First-principles data

formula  symmetry  theory  heat capacity at 50 K and constant volume [J/(mol K)]  heat capacity at 100 K and constant volume [J/(mol K)]  heat capacity at 200 K and constant volume [J/(mol K)]  heat capacity at 298 K and constant volume [J/(mol K)]  heat capacity at 600 K and constant volume [J/(mol K)]  heat capacity at 1000 K and constant volume [J/(mol K)]  expt.
Ag$_2$As$_2$O$_7$  Fd$\bar{3}$m  r2SCAN  29  81  165  209  254  266  -
InSb$_3$F$_{18}$  P$\bar{3}$c1  r2SCAN+rVV10  108  231  372  442  515  537  -
Y$_3$Si$_6$N$_{11}$  P4bm  r2SCAN  30  100  220  306  426  470  -
Rb2KH3  Immm  r2SCAN+rVV10  51.6  69.0  93.6  114.0  138.0  145.2  -
LiTbSe$_2$  R$\bar{3}$m  r2SCAN  35.6  72.0  91.2  95.6  98.8  99.6  -
LiCaGaN$_2$  P2$_1$/c  r2SCAN  8.5  32.0  73.0  95.0  116.0  121.5  -
SrB12H12  P31c  r2SCAN  35  62  125  220  408  508  -
CrW$_3$S$_8$  P$\bar{6}$m2  r2SCAN+rVV10  37  106  210  253  287  295  -
CoGe$_2$  Cmce  r2SCAN  15.6  43.8  64.5  69.9  73.5  74.4  -
Tm(SeO3)F  P21/c  r2SCAN  23.4  56.4  96.6  117.0  139.2  145.8  -
CuVO(SeO$_3$)$_2$  P2$_1$/c  r2SCAN+rVV10  34  90  164  205  251  265  -
3R-WSe$_2$  -  r2SCAN+rVV10  16.2  41.7  63.3  69.3  73.5  74.4  WSe2 (P63/mmc): heat capacity = 72.6 J/(mol K) (298.15 K)
SrCaMgP$_2$  Cmc2$_1$  r2SCAN+rVV10  26.0  67.0  103.0  114.0  122.0  123.5  -
La$_4$N$_2$Se$_3$  C2/c  r2SCAN+rVV10  76.5  141.3  188.1  205.2  218.7  222.3  -
Ti3W  Fm-3m  r2SCAN  33.2  66.8  89.2  94.8  98.4  99.2  -
Ca$_2$Pd$_2$In  C2/c  r2SCAN  51.0  94.5  115.5  120.5  123.5  124.5  -
LiCaVF$_6$  P312  r2SCAN+U  28.8  84.6  157.5  188.1  214.2  220.5  -
Ge$_3$Si  P$\bar{4}$m2  r2SCAN  21.2  48.8  78.4  88.8  96.8  98.8  -
Cs6InAs3  P21/m  r2SCAN+rVV10  172  222  241  246  249  249  -
Heusler Co2MnSi  Fm-3m  r2SCAN  7.2  36.8  74.4  86.8  96.4  98.4  -
Gd3CCl3  I4132  r2SCAN  49.7  107.1  149.1  162.4  171.5  173.6  -
Li$_3$Ba$_2$TaN$_4$  C2/c  r2SCAN  49  98  163  198  233  243  -
BaLaCuS$_3$  Pnma  r2SCAN  48.6  97.8  132.0  141.0  147.6  148.8  -
TiFe$_4$Si$_3$  P4/mmm  r2SCAN  8.0  54.4  133.6  165.6  190.4  196.0  -
NbNiB  Cmcm  r2SCAN  8.4  27.9  48.6  58.8  69.9  72.9  -
Ba$_3$Ca$_3$As$_4$P$_2$  P$\bar{6}$2m  r2SCAN+rVV10  114  212  271  286  296  298  -
Sr$_4$SnSe$_5$  I4  r2SCAN+rVV10  115  198  235  243  248  249  -
rhombohedral PrZnPO  -  r2SCAN  21.2  48.8  77.6  88.4  96.8  98.8  -
Nb$_2$CS MAX phase  -  r2SCAN  14.8  41.2  69.2  82.0  94.4  97.6  -
CdZnS2  I-42d  r2SCAN  29.6  56.0  82.8  91.2  97.6  98.8  -
CuGaSe$_2$  P3m1  r2SCAN  36.0  68.4  89.6  94.8  98.4  99.2  -
NaCoPO4  P21/c  r2SCAN+U  25.2  58.1  98.0  121.8  154.0  165.9  -